PBEsol predicts that Rh₇Co (Fm3̄m) (remark: not the ground state) has a lowest optical phonon frequency at Γ (imaginary shown as negative) of 116.7 cm^-1.
r²SCAN gives KNaRuF6 (P-31c) an E_hull of 21 meV per atom, an E_coh of 4.04 eV atom⁻¹ and a density ρ of 3.04 g/cm3.
r2SCAN+rVV10 gives CsBi (P2₁/c) an electron effective mass m* of 0.55 m₀.
r²SCAN gives Bi₂(SeO₃)₃ (P2₁/c) a magnetization M of 0.00 Bohr magnetons per atom.
r2SCAN+D3(BJ) gives CO2 (R-3m) (at 1.5 GPa) a calculated VBM–CBM gap of 7.36 eV.
r²SCAN gives NiRh4ZnAl2 (P4/mmm) an Al 3p electron count per atom (filled states) of 2.2 and an occupied Al 3p band center relative to the Fermi level of -3.97 eV.
r2SCAN+rVV10 gives NbNi2TeSe2 (P21/m) a worst-axis ρ_0λ of 88.1 ×10⁻¹⁶ Ω m².
r²SCAN predicts that BaCu₄S₄ (I4/m) has a formation energy per atom of -0.76 eV atom⁻¹.
HSE06 predicts that Ruddlesden-Popper Sr₃Fe₂O₆ (+1.5% shear strain between [001] and [110]) (remark: not the ground state; doubtful) has a calculated VBM–CBM gap of 1.26 eV.
r²SCAN predicts that La₂WO₆ (P2₁2₁2₁) has an O 2p electron count per atom (filled states) of 4.8 and an occupied O 2p band center relative to the valence band maximum of -1.88 eV.
LDA predicts that Ca₂HfZrN₄ (P2/m) has a cell volume per atom of 12.6 Å³ per atom.
HSE06 predicts that Na2CaNiF6 (P21/c) has a calculated VBM–CBM gap of 6.59 eV.
r2SCAN+rVV10 with HSE06 band edges predicts that interstitial Sc in Sc2TeS2 (Immm) (remark: further charges may be stable) has a zero-phonon line (ZPL) for electron capture at q = +3 of 0.77 eV, a d_FC (electron capture, initial charge state +3) of 0.11 eV, a peak photon energy emitted if electron capture by the +3 charge state is radiative of 0.66 eV and an emission FWHM at 300 K for electron capture in charge state +3 of 0.18 eV.
r2SCAN+rVV10 predicts that amorphous C64B18Si18 at 2.051 g/cm³ (remark: a learned potential made the glass) has a harmonic heat capacity at 100 K of 0.197 J/g·K, a harmonic heat capacity at 150 K of 0.373 J/g·K, a harmonic heat capacity at 200 K of 0.546 J/g·K, a harmonic heat capacity at 250 K of 0.702 J/g·K, a harmonic heat capacity at 300 K of 0.839 J/g·K and a harmonic heat capacity at 400 K of 1.06 J/g·K.
r2SCAN+rVV10 with HSE06 band edges predicts that the divanadium carbide (110)/zinc thioaluminate (110) contact (remark: this method failed a lab check: a barrier's change between two metals on one substrate) has an n-type barrier height of 0.906 eV and a p-type barrier height of 2.51 eV.
r²SCAN predicts that Ti₂NbZn (I4/mmm) has a bulk modulus B_0 of 125 GPa.
HSE06 with spin–orbit coupling gives electrons in InSb a Seebeck coefficient α for a doping density of 1e+18/cm³ at 600 K of -111 uV/K and a Seebeck coefficient α for a doping density of 1e+19/cm³ at 600 K of -65 uV/K.
r2SCAN with spin–orbit coupling gives electrons in scheelite-type LaAsO₄ a Seebeck coefficient α for a doping density of 1e+18/cm³ at 300 K of -571 uV/K, a Seebeck coefficient α for a doping density of 1e+19/cm³ at 300 K of -381 uV/K, a Seebeck coefficient α for a doping density of 1e+20/cm³ at 300 K of -235 uV/K and a Seebeck coefficient α for a doping density of 1e+21/cm³ at 300 K of -124 uV/K.
r2SCAN+U gives Li₂Mn₃SiO₆ (P31m) (remark: the magnetic order is undecided) a magnetization M of 0.00 Bohr magnetons per atom.
B1WC predicts that C₈H₇ClO₂Ru (P1̄) (+3% biaxial strain in the (001) plane) has a calculated VBM–CBM gap of 3.97 eV.
PBEsol predicts that Pb₂GeSiS₈ (C2/m) has a lowest optical phonon frequency at Γ (imaginary shown as negative) of -78.15 cm^-1.
PET-OMAD-S (machine-learned potential) gives C₇Si₉ (R3m) a cell volume per atom of 11.2 Å³ per atom.
r²SCAN predicts that Sr2Ag7Al12 (P-6) has a ratio of absorption cross-section to particle volume for a small sphere suspended in water at wavelengths of 400 to 700 nm of 11 μm²/μm³ and a ratio of absorption cross-section to particle volume for a small sphere suspended in water at wavelengths of 700 to 1350 nm of 4.0 μm²/μm³.
r2SCAN+rVV10 gives RbVTe₂ (C2/c) a magnitude of the spin contribution to the vanadium magnetic moment in the presence of SOC of 1.99 μ_B and a total m_s (with SOC) of 2.01 μB per formula unit.